Computed values

Q: What does DFT-r2SCAN give for a (10-10)-oriented surface of ZnMnS2 (zinc manganese sulfide) (space group P3m1, #156)?
A: The surface energy per unit area is 0.5 J m⁻².

Task: estimate the DFT-r2SCAN result for a (112)-oriented surface of TaW2B (tantalum tungsten boride) (space group Cmcm, #63).
Answer: surface energy per unit area 3.5 J m⁻²